Calculated properties

Formula	Symmetry	Method	Remark	B/G ratio	Longitudinal sound velocity [km/s]	Shear wave velocity [km/s]	Mean sound velocity v$_m$ [km/s]	Debye temperature [K]	Minimum lattice thermal conductivity [W/(m K)]
Co$_2$IrO$_6$	P4$_2$/mnm	r²SCAN+U	-	2.43	7.15	3.69	4.13	584	1.8
HfFeSi$_2$	Immm	r2SCAN meta-GGA	metallic, and in good metals electrons carry most of the heat	1.32	5.92	3.63	4.01	496	1.3